Simulation summary

PET-OMAD-S (machine-learned potential) predicts that thortveitite-type indium disilicate has a unit cell volume (22 atoms) of 265.1 Å³.

GGA-PBEsol gives tetragonal ZrGeN$_{2}$ (P4/mmm) a unit cell volume (Z = 1) of 47.31 Å³.

r²SCAN predicts that rhombohedral Ga$_{3}$Y$_{8}$Se$_{4}$S (R$\bar{3}$m) has a unit cell volume (hexagonal axes) of 1173 Å³ and a number of formula units Z of 3.

GGA-PBEsol predicts that epsilon-nickel nitride has a unit cell volume of 75.88 Å³, a number of atoms in the cell of 8 and a volume per atom of 9.484 Å³.

EAM (force field) predicts that hexagonal Ag$_{5}$Mg (P$\bar{6}$2m) has a unit cell volume (6 atoms) of 107.4 Å³.

r²SCAN predicts that orthorhombic AlIn$_{3}$N$_{2}$As$_{2}$ (Pmm2) has a unit cell volume (8 atoms) of 157.8 Å³.

r²SCAN predicts that monoclinic Pt$_{5}$Ir (C2/m) has a unit cell volume (Z = 2) of 181.3 Å³.

r2SCAN+rVV10 gives AgS2O6F2 (P-1) a unit cell volume of 154.2 Å³, a number of atoms in the cell of 11 and a volume per atom of 14.02 Å³.